Calculated properties

* Zn₄Se₃Te [I-42m], neutral Zn-on-Te antisite (ZnTe), 32-atom cell, from the pure elements: DFT-r2SCAN formation energy 4.0 eV
* zinc-blende GeSi [F-43m]: DFT-r2SCAN rms displacement along one axis (Si, 0 K) 4.8 pm, rms displacement along one axis (Si, 300 K) 8.0 pm, rms displacement along one axis (Ge, 0 K) 4.0 pm, rms displacement along one axis (Ge, 300 K) 7.9 pm
* L10 iron platinum [P4/mmm]: DFT (LDA) (remark: without LO-TO splitting) highest zone-center phonon 241 cm-1
* BaLa₅Zn₆ [Cmmm]: DFT-r2SCAN log moment slope with log volume 12.2, hydrostatic bulk modulus 43.0 GPa
* Sr₂LaTi₂O₇ [Cm]: r2SCAN+U magnetic moment 0.1 μB/atom
* Sc4In2O9 [P-3c1], Sc on In's site, in the growth that favours it most: r2SCAN with HSE06 band edges (remark: further charges may be stable) formation energy with Fermi level in mid gap -0.07 eV
* Li2TiGeO5 [P4/nmm]: DFT-r2SCAN energy above hull 1 meV/atom, cohesive energy 5.41 eV/atom, density 3.68 g/cm³
* Rb₄Cu₂BiSb [Amm2]: r2SCAN+rVV10 shifted to the HSE06 gap refractive index at long wavelengths 2.60, electronic permittivity 6.77, refractive index at 589 nm 3.39, birefringence at long wavelengths 0.350, birefringence at 589 nm 0.626, onset of direct absorption at 1 per μm 2.05 eV